B6As (R-3m)
functional: DFT-r2SCAN
mean static permittivity: 7.8
mean polar phonon: 47 meV
mean phonon: 81 meV